Simulation summary

Compound, Theory, Remark, Result
amorphous Si10.7Sr9.9Al8.8Zr8.8O61.9, r2SCAN+rVV10, a learned potential made the glass, harmonic specific heat at 500 K 0.665 J g⁻¹ K⁻¹; harmonic specific heat at 600 K 0.694 J g⁻¹ K⁻¹
amorphous AgGeTe (atomic ratio Ag:Ge:Te = 19:20:61), r2SCAN+rVV10, a learned potential made the glass, harmonic specific heat at 100 K 0.182 J g⁻¹ K⁻¹; harmonic specific heat at 150 K 0.201 J g⁻¹ K⁻¹; harmonic specific heat at 200 K 0.209 J g⁻¹ K⁻¹; harmonic specific heat at 250 K 0.213 J g⁻¹ K⁻¹; harmonic specific heat at 300 K 0.216 J g⁻¹ K⁻¹; harmonic specific heat at 400 K 0.218 J g⁻¹ K⁻¹
amorphous GeSbSe (atomic ratio Ge:Sb:Se = 9:30:61), r2SCAN+rVV10, a learned potential made the glass, harmonic specific heat at 500 K 0.269 J g⁻¹ K⁻¹; harmonic specific heat at 600 K 0.271 J g⁻¹ K⁻¹
amorphous Si92H8 at 2.207 g/cm³, r2SCAN+rVV10, a learned potential made the glass, harmonic specific heat at 100 K 0.302 J g⁻¹ K⁻¹; harmonic specific heat at 150 K 0.473 J g⁻¹ K⁻¹; harmonic specific heat at 200 K 0.600 J g⁻¹ K⁻¹; harmonic specific heat at 250 K 0.689 J g⁻¹ K⁻¹; harmonic specific heat at 300 K 0.749 J g⁻¹ K⁻¹; harmonic specific heat at 400 K 0.821 J g⁻¹ K⁻¹
amorphous Nb12.9Hf9.7La6.5Ti3.2O67.7, r2SCAN+rVV10, a learned potential made the glass, harmonic specific heat at 500 K 0.438 J g⁻¹ K⁻¹; harmonic specific heat at 600 K 0.453 J g⁻¹ K⁻¹
"amorphous SiCN:H (46 at.% Si, 14 at.% C, 13 at.% N and 27 at.% H, 2.032 g/cc)", r2SCAN+rVV10, a learned potential made the glass, harmonic specific heat at 500 K 1.10 J g⁻¹ K⁻¹; harmonic specific heat at 600 K 1.18 J g⁻¹ K⁻¹
"amorphous SiNOH (atomic ratio Si:N:O:H = 64:21:7:8, 2.140 g/cc)", r2SCAN+rVV10, a learned potential made the glass, harmonic specific heat at 500 K 0.936 J g⁻¹ K⁻¹; harmonic specific heat at 600 K 0.981 J g⁻¹ K⁻¹
amorphous GeSiS (atomic ratio Ge:Si:S = 39:11:50), r2SCAN+rVV10, a learned potential made the glass, harmonic specific heat at 100 K 0.274 J g⁻¹ K⁻¹; harmonic specific heat at 150 K 0.359 J g⁻¹ K⁻¹; harmonic specific heat at 200 K 0.411 J g⁻¹ K⁻¹; harmonic specific heat at 250 K 0.444 J g⁻¹ K⁻¹; harmonic specific heat at 300 K 0.465 J g⁻¹ K⁻¹; harmonic specific heat at 400 K 0.489 J g⁻¹ K⁻¹
"amorphous Si–Ca–O–N (34.3 at.% Si, 5.1 at.% Ca, 34.6 at.% O and 26.1 at.% N)", r2SCAN+rVV10, a learned potential made the glass, harmonic specific heat at 100 K 0.223 J g⁻¹ K⁻¹; harmonic specific heat at 150 K 0.372 J g⁻¹ K⁻¹; harmonic specific heat at 200 K 0.503 J g⁻¹ K⁻¹; harmonic specific heat at 250 K 0.615 J g⁻¹ K⁻¹; harmonic specific heat at 300 K 0.708 J g⁻¹ K⁻¹; harmonic specific heat at 400 K 0.849 J g⁻¹ K⁻¹
amorphous La22.6Hf14.5O62.9, r2SCAN+rVV10, a learned potential made the glass, harmonic specific heat at 500 K 0.342 J g⁻¹ K⁻¹; harmonic specific heat at 600 K 0.350 J g⁻¹ K⁻¹
amorphous Hf20Zr7.9La6.5O65.6, r2SCAN+rVV10, a learned potential made the glass, harmonic specific heat at 100 K 0.135 J g⁻¹ K⁻¹; harmonic specific heat at 150 K 0.199 J g⁻¹ K⁻¹; harmonic specific heat at 200 K 0.248 J g⁻¹ K⁻¹; harmonic specific heat at 250 K 0.284 J g⁻¹ K⁻¹; harmonic specific heat at 300 K 0.310 J g⁻¹ K⁻¹; harmonic specific heat at 400 K 0.342 J g⁻¹ K⁻¹
"amorphous Si–La–Al–O–N (20.9 at.% Si, 14.1 at.% La, 5.2 at.% Al, 37.7 at.% O and 22.1 at.% N)", r2SCAN+rVV10, a learned potential made the glass, harmonic specific heat at 500 K 0.577 J g⁻¹ K⁻¹; harmonic specific heat at 600 K 0.606 J g⁻¹ K⁻¹